Calculated properties

Crystal, Symmetry, Theory, Result
C₇H₇MgNO₆, C2/c, r²SCAN+rVV10, "electrons per atom (filled shells, O 2p) 4.9; band centre from the valence band top (filled shells, O 2p) -2.66 eV"
CaPaNb₂O₈, I4̄, r2SCAN, "electrons per atom (filled shells, O 2p) 4.8; band centre from the valence band top (filled shells, O 2p) -5.72 eV"
AmPN₃, C222₁, r2SCAN, "electrons per atom (filled shells, N 2p) 4.1; band centre from the Fermi level (filled shells, N 2p) -3.46 eV"
C12H12CoN4O4, C2/c, r²SCAN+rVV10, "electrons per atom (filled shells, Co 3d) 7.2; band centre from the valence band top (filled shells, Co 3d) -1.90 eV; electrons per atom (filled shells, C 2p) 2.5; band centre from the valence band top (filled shells, C 2p) -5.83 eV; electrons per atom (filled shells, O 2p) 4.7; band centre from the valence band top (filled shells, O 2p) -4.82 eV"
Pb₂LaF₁₁, Ibam, r2SCAN, "electrons per atom (filled shells, Pb 6s) 0.8; band centre from the valence band top (filled shells, Pb 6s) -6.25 eV; electrons per atom (filled shells, Pb 6p) 0.6; band centre from the valence band top (filled shells, Pb 6p) -3.05 eV; electrons per atom (filled shells, La 5d) 0.8; band centre from the valence band top (filled shells, La 5d) -2.14 eV"
huntite-type NdGa₃(BO₃)₄, -, r2SCAN, "electrons per atom (filled shells, Nd 5d) 1.1; band centre from the valence band top (filled shells, Nd 5d) -3.10 eV; electrons per atom (filled shells, Ga 4s) 0.5; band centre from the valence band top (filled shells, Ga 4s) -6.70 eV; electrons per atom (filled shells, Ga 4p) 0.8; band centre from the valence band top (filled shells, Ga 4p) -4.52 eV"
Th3Co3Sb4, I-43d, r2SCAN, "electrons per atom (filled shells, Th 6d) 2.9; band centre from the Fermi level (filled shells, Th 6d) -2.67 eV; electrons per atom (filled shells, Th 5f) 0.6; band centre from the Fermi level (filled shells, Th 5f) -1.50 eV; electrons per atom (filled shells, Co 3d) 7.9; band centre from the Fermi level (filled shells, Co 3d) -1.59 eV"
TlScF4, C2/c, r2SCAN, "electrons per atom (filled shells, Tl 6s) 1.8; band centre from the valence band top (filled shells, Tl 6s) -1.85 eV; electrons per atom (filled shells, Tl 6p) 0.4; band centre from the valence band top (filled shells, Tl 6p) -2.90 eV; electrons per atom (filled shells, Sc 3d) 1.0; band centre from the valence band top (filled shells, Sc 3d) -3.98 eV"
CsAs₂Se₃, Pnma, r²SCAN+rVV10, "electrons per atom (filled shells, Cs 5p) 6.0; band centre from the valence band top (filled shells, Cs 5p) -8.03 eV; electrons per atom (filled shells, As 4s) 1.8; band centre from the valence band top (filled shells, As 4s) -10.26 eV; electrons per atom (filled shells, As 4p) 2.9; electrons per atom (filled shells, Se 4p) 4.5"
Hf₃VSe₈, R3̄m, r²SCAN+rVV10, "electrons per atom (filled shells, Hf 5d) 2.7; electrons per atom (filled shells, V 3d) 3.6; band centre from the Fermi level (filled shells, V 3d) -2.05 eV; electrons per atom (filled shells, Se 4p) 4.5; band centre from the Fermi level (filled shells, Se 4p) -2.60 eV"
K₄ZnPu₃O₁₂, Im3̄m, r²SCAN+U, "electrons per atom (filled shells, Pu 5f) 4.7; band centre from the valence band top (filled shells, Pu 5f) -2.03 eV; electrons per atom (filled shells, O 2p) 4.6; band centre from the valence band top (filled shells, O 2p) -2.55 eV"
CaY₃Rh₄, P4/mmm, r2SCAN, "electrons per atom (filled shells, Y 4d) 2.0; band centre from the Fermi level (filled shells, Y 4d) -2.36 eV; electrons per atom (filled shells, Rh 4d) 8.5; band centre from the Fermi level (filled shells, Rh 4d) -2.20 eV"
Rb₃VS₄, Pnma, r²SCAN+rVV10, "electrons per atom (filled shells, Rb 4p) 6.0; band centre from the valence band top (filled shells, Rb 4p) -10.00 eV; electrons per atom (filled shells, V 3d) 3.7; band centre from the valence band top (filled shells, V 3d) -2.06 eV; electrons per atom (filled shells, S 3p) 4.9; band centre from the valence band top (filled shells, S 3p) -1.46 eV"
SrRh₄In₂Ge₄, I4̄2m, r2SCAN, "electrons per atom (filled shells, Rh 4d) 8.4; band centre from the Fermi level (filled shells, Rh 4d) -2.87 eV; electrons per atom (filled shells, In 5s) 1.3; band centre from the Fermi level (filled shells, In 5s) -5.41 eV; electrons per atom (filled shells, In 5p) 1.8; band centre from the Fermi level (filled shells, In 5p) -3.58 eV"
Fe₃Se₄S₂, Pm, r2SCAN, "electrons per atom (filled shells, Fe 3d) 6.9; band centre from the valence band top (filled shells, Fe 3d) -1.47 eV; electrons per atom (filled shells, Se 4p) 4.2; band centre from the valence band top (filled shells, Se 4p) -4.35 eV; electrons per atom (filled shells, S 3p) 4.4; band centre from the valence band top (filled shells, S 3p) -4.39 eV"
Pd₂InSn, Imma, r2SCAN, "electrons per atom (filled shells, Sn 5s) 1.4; band centre from the Fermi level (filled shells, Sn 5s) -7.25 eV; electrons per atom (filled shells, Sn 5p) 2.5; band centre from the Fermi level (filled shells, Sn 5p) -3.46 eV"
Sr₂PN₃, Cmcm, r2SCAN, "electrons per atom (filled shells, P 3p) 1.3; band centre from the valence band top (filled shells, P 3p) -6.15 eV; electrons per atom (filled shells, N 2p) 4.6; band centre from the valence band top (filled shells, N 2p) -2.70 eV"
C₆H₁₄CuN₈O₁₀, P1̄, r²SCAN+rVV10, "electrons per atom (filled shells, N 2p) 3.5; band centre from the valence band top (filled shells, N 2p) -5.97 eV; electrons per atom (filled shells, H 1s) 0.5; band centre from the valence band top (filled shells, H 1s) -7.32 eV"
Mg2MoRh3, P4/mmm, r2SCAN, "electrons per atom (filled shells, Mo 4d) 5.1; band centre from the Fermi level (filled shells, Mo 4d) -2.82 eV; electrons per atom (filled shells, Rh 4d) 8.6; band centre from the Fermi level (filled shells, Rh 4d) -2.49 eV"
M-type GdTaO₄, -, r2SCAN, "electrons per atom (filled shells, O 2p) 4.9; band centre from the valence band top (filled shells, O 2p) -2.12 eV"
Y3AuGa3Ge2, P-62m, r2SCAN, "electrons per atom (filled shells, Ga 4p) 2.2; band centre from the Fermi level (filled shells, Ga 4p) -3.80 eV; electrons per atom (filled shells, Ge 4s) 1.3; band centre from the Fermi level (filled shells, Ge 4s) -9.06 eV; electrons per atom (filled shells, Ge 4p) 2.9; band centre from the Fermi level (filled shells, Ge 4p) -3.16 eV"
YIr3B2, P6/mmm, r2SCAN, "electrons per atom (filled shells, Y 4d) 2.0; band centre from the Fermi level (filled shells, Y 4d) -3.26 eV; electrons per atom (filled shells, Ir 5d) 7.8; band centre from the Fermi level (filled shells, Ir 5d) -3.73 eV; electrons per atom (filled shells, B 2p) 2.5; band centre from the Fermi level (filled shells, B 2p) -5.08 eV"
Y₄Ga₅Si₂, P2/m, r2SCAN, "electrons per atom (filled shells, Si 3p) 2.9; band centre from the Fermi level (filled shells, Si 3p) -3.52 eV"
Ag₂Mn₃(P₂O₇)₂, P1̄, r²SCAN+U, "electrons per atom (filled shells, O 2p) 5.1; band centre from the valence band top (filled shells, O 2p) -4.21 eV"
NaTlReF6, P-31c, r2SCAN, "electrons per atom (filled shells, F 2p) 5.6; band centre from the valence band top (filled shells, F 2p) -5.10 eV"
CeMgPN, R3̄m, r2SCAN, "electrons per atom (filled shells, Ce 5d) 2.0; band centre from the valence band top (filled shells, Ce 5d) -2.83 eV; electrons per atom (filled shells, Ce 4f) 1.0; band centre from the valence band top (filled shells, Ce 4f) -1.02 eV; electrons per atom (filled shells, P 3p) 4.6; band centre from the valence band top (filled shells, P 3p) -1.69 eV"
Mn₄Co₃Ru, Pmmm, r2SCAN, "electrons per atom (filled shells, Mn 3d) 5.7; band centre from the Fermi level (filled shells, Mn 3d) -2.21 eV; electrons per atom (filled shells, Co 3d) 7.9; band centre from the Fermi level (filled shells, Co 3d) -1.77 eV; electrons per atom (filled shells, Ru 4d) 7.4; band centre from the Fermi level (filled shells, Ru 4d) -2.90 eV"
Zr₂TiPd₄As₄, Pm, r2SCAN, "electrons per atom (filled shells, As 4s) 1.6; band centre from the Fermi level (filled shells, As 4s) -11.97 eV; electrons per atom (filled shells, As 4p) 3.7; band centre from the Fermi level (filled shells, As 4p) -4.04 eV"
YScCTe, P3̄m1, r2SCAN, "electrons per atom (filled shells, Te 5p) 4.6; band centre from the Fermi level (filled shells, Te 5p) -3.21 eV"
Rh₂SnAs, P2₁/m, r2SCAN, "electrons per atom (filled shells, Rh 4d) 8.3; band centre from the Fermi level (filled shells, Rh 4d) -2.87 eV; electrons per atom (filled shells, Sn 5s) 1.4; band centre from the Fermi level (filled shells, Sn 5s) -7.95 eV; electrons per atom (filled shells, Sn 5p) 2.5; band centre from the Fermi level (filled shells, Sn 5p) -3.56 eV"
Zr₂AuIn, I4/mmm, r2SCAN, "electrons per atom (filled shells, Zr 4d) 3.1; band centre from the Fermi level (filled shells, Zr 4d) -1.78 eV; electrons per atom (filled shells, Au 5d) 9.5; band centre from the Fermi level (filled shells, Au 5d) -4.99 eV; electrons per atom (filled shells, In 5s) 1.2; band centre from the Fermi level (filled shells, In 5s) -6.11 eV"
C₁₃H₉N₃O₆S₂, P1̄, r²SCAN+rVV10, "electrons per atom (filled shells, N 2p) 1.8; band centre from the valence band top (filled shells, N 2p) -8.41 eV; electrons per atom (filled shells, S 3p) 3.7; band centre from the valence band top (filled shells, S 3p) -3.33 eV"